DFT-r2SCAN run on IrIn2 (Fddd), -3% (001) biaxial strain finished: computed band gap = 0.0 eV
r²SCAN+D3(BJ) run on AgSb2F12 (P-1), -1.6% biaxial strain in the (001) plane finished: energy relative to the unstrained cell = 0.923 meV/atom, mean in-plane stress, positive in tension = -0.600 GPa